compound  symmetry  method  result
InNa₂S₄Sc  P-3m1, #164  DFT-r2SCAN  conventional cell volume 166.5 Å³; number of atoms in the cell 8
InLu₃Mg₂  P-3m1, #164  DFT-PBEsol  conventional cell volume 145.8 Å³; number of formula units Z 1